DFT results

Ti2Mn3Ga in P63/mmc by r2SCAN -> maximum sphere-projected spin moment 2.94 μ_B
Y$_2$CrPt$_4$Ge$_3$ in P$\bar{4}$m2 by r2SCAN -> maximum sphere-projected spin moment 3.14 μ_B
Y$_2$Mn$_4$Zn$_3$C$_3$ in C2/c by r2SCAN -> maximum sphere-projected spin moment 2.62 μ_B, altermagnetic stabilisation energy, min E$_{other}$ − min E$_{AM}$ -14 meV per magnetic atom
V$_5$Cr$_4$Ga in P4/mmm by r2SCAN -> maximum sphere-projected spin moment 1.72 μ_B
Ca$_2$TaWO$_6$ in P2$_1$/m by r2SCAN+U -> maximum sphere-projected spin moment 1.35 μ_B, altermagnetic stabilisation energy, min E$_{other}$ − min E$_{AM}$ -12 meV per magnetic atom
La$_6$Sn$_2$N in Fm$\bar{3}$m by r2SCAN -> maximum sphere-projected spin moment 0.07 μ_B
BiCr(SeO$_3$)$_3$ in P2$_1$2$_1$2$_1$ by r2SCAN+U -> maximum sphere-projected spin moment 2.42 μ_B, avg. spin splitting (VBM − 1 eV to VBM) 0.004 eV, mean spin-splitting energy over the first 1 eV of the unoccupied bands 0.012 eV, altermagnetic stabilisation energy, min E$_{other}$ − min E$_{AM}$ 0.2 meV per magnetic atom